Calculated properties

Calculations on Ba(H2S)(SH)2 [No. 26] with r2SCAN+rVV10 yield a heat of formation of -0.8 eV/atom. With r²SCAN, we obtain for Ca3Ni4In2 [No. 12] an elastic modulus c11 of 84.1 GPa, an elastic modulus c12 of 43.5 GPa, an elastic modulus c13 of 40.0 GPa, an elastic modulus c22 of 123 GPa, an elastic modulus c23 of 73.8 GPa and an elastic modulus c33 of 103 GPa. Calculations on VAuGa [P4/nmm] with r²SCAN yield a spectral reflectance R(λ) at 450 nm of 55 %, a spectral reflectance R(λ) at 550 nm of 54 %, a spectral reflectance R(λ) at 633 nm of 53 % and a spectral reflectance R(λ) at 650 nm of 53 %. With r2SCAN+rVV10, we obtain for amorphous Sn53Ga25In22 oxide (remark: a learned potential made the glass; this method failed its lab check; its conductivities tend to be low) an Allen-Feldman thermal conductivity at 100 K of 0.451 W/mK, an Allen-Feldman thermal conductivity at 150 K of 0.602 W/mK, an Allen-Feldman thermal conductivity at 200 K of 0.705 W/mK, an Allen-Feldman thermal conductivity at 250 K of 0.777 W/mK, an Allen-Feldman thermal conductivity at 400 K of 0.890 W/mK and an Allen-Feldman thermal conductivity at 500 K of 0.924 W/mK. With r2SCAN+U+rVV10, we obtain for Rb2NaMnI6 [No. 166] a DOS at the Fermi level (SOC included) of 0.46 per eV per atom. With r2SCAN+rVV10, we obtain for KBeScTe3 [No. 63] an energy separation ΔE to the next valence band of 0.16 eV. With r2SCAN+U, we obtain for GdNiO3 [R-3c] an average QTAIM charge of Gd of 2.17 e, an average QTAIM charge of Ni of 1.44 e and an average QTAIM charge of O of -1.20 e. With r2SCAN+rVV10, we obtain for Ba6BiTe2I3 [No. 12] a Vzz at the Bi nucleus of 7.52 ×10²¹ V/m², an EFG asymmetry parameter η at the Bi site of 0.05, a magnitude of the Bi quadrupole coupling constant of 76.7 MHz, a highest Bi NQR frequency of 12.8 MHz, a Vzz at the Te nucleus of 3.52 ×10²¹ V/m² and an EFG asymmetry parameter η at the Te site of 0.00.